Calculated properties

La2Ga2Sn (Cmcm) was studied in DFT (r2SCAN), where its DOS(E$_{F}$) equals 0.35 per eV per atom.

magnesium scandium sulfide (MgSc$_{2}$S$_{3}$) (P$\bar{3}$m1) was studied in DFT (r2SCAN), where its DOS(E$_{F}$) equals 0.35 per eV per atom.

Within r²SCAN+rVV10, TiTeS (P3m1) is found to have a DOS(E$_{F}$) of 0.33 per eV per atom.

Within DFT (r2SCAN), Sc$_{8}$RhGa$_{2}$ intermetallic (C2/m) is found to have a DOS(E$_{F}$) of 0.51 per eV per atom.

Within DFT (r2SCAN), Y$_{2}$Al$_{3}$Sn$_{4}$ intermetallic (Cmce) is found to have a DOS(E$_{F}$) of 0.32 per eV per atom.

Within DFT (r2SCAN), Pd$_{7}$Au$_{2}$ intermetallic (P$\bar{3}$1m) is found to have a DOS(E$_{F}$) of 1.09 per eV per atom.

uranium nickel germanide (UNiGe) (Pnma) was studied in DFT (r2SCAN), where its DOS(E$_{F}$) equals 0.67 per eV per atom.

ScGe (I41/amd) was studied in DFT (r2SCAN), where its DOS(E$_{F}$) equals 0.75 per eV per atom.

YZr$_{2}$Ni$_{9}$ intermetallic (P4/mmm) was studied in DFT (r2SCAN), where its DOS(E$_{F}$) equals 0.25 per eV per atom.

Ta$_{5}$In intermetallic (Cmmm) was studied in DFT (r2SCAN), where its DOS(E$_{F}$) equals 0.87 per eV per atom.

Within DFT (r2SCAN), tantalum niobium antimonide (TaNb$_{14}$Sb) (P4/mmm) is found to have a DOS(E$_{F}$) of 1.10 per eV per atom.

Within DFT (r2SCAN), scandium zirconium rhodium telluride (Sc$_{3}$Zr$_{3}$RhTe$_{2}$) (P$\bar{6}$2m) is found to have a DOS(E$_{F}$) of 0.66 per eV per atom.

Within DFT (r2SCAN), titanium chromium silicide (Ti$_{2}$Cr$_{3}$Si) (P6$_{3}$/mmc) is found to have a DOS(E$_{F}$) of 0.89 per eV per atom.

Within DFT (r2SCAN), La$_{3}$Ru$_{2}$In$_{3}$ intermetallic (C2/m) is found to have a DOS(E$_{F}$) of 0.50 per eV per atom.

Within DFT (r2SCAN), lanthanum rhodium indium boride (La$_{2}$Rh$_{5}$InB$_{2}$) (P4/mbm) is found to have a DOS(E$_{F}$) of 0.37 per eV per atom.

Within r²SCAN+rVV10, Y4SiPTe2 (P2/m) is found to have a DOS(E$_{F}$) of 0.28 per eV per atom.

Within DFT (r2SCAN), Co$_{3}$Ni$_{12}$Pt intermetallic (P4/mmm) is found to have a DOS(E$_{F}$) of 1.09 per eV per atom.

Within DFT (r2SCAN), lanthanum palladium indium germanide (La$_{7}$Pd$_{5}$In$_{6}$Ge$_{3}$) (P$\bar{6}$) is found to have a DOS(E$_{F}$) of 0.55 per eV per atom.

Hf$_{2}$Pd$_{3}$ intermetallic (C2/m) was studied in DFT (r2SCAN), where its DOS(E$_{F}$) equals 0.44 per eV per atom.

Within DFT (r2SCAN), BaPd$_{3}$Sn$_{2}$ intermetallic (P6mm) is found to have a DOS(E$_{F}$) of 0.40 per eV per atom.

Mg8InGa2 (P-1) was studied in DFT (r2SCAN), where its DOS(E$_{F}$) equals 0.35 per eV per atom.

NiAu$_{2}$Zn$_{2}$ intermetallic (C2/m) was studied in DFT (r2SCAN), where its DOS(E$_{F}$) equals 0.36 per eV per atom.

Within DFT (r2SCAN), CrRu$_{3}$Ga$_{2}$ intermetallic (P4/mmm) is found to have a DOS(E$_{F}$) of 0.60 per eV per atom.

Rb3Ag2FeCl9 (P-3m1) was studied in r²SCAN+U+rVV10, where its DOS(E$_{F}$) equals 0.11 per eV per atom.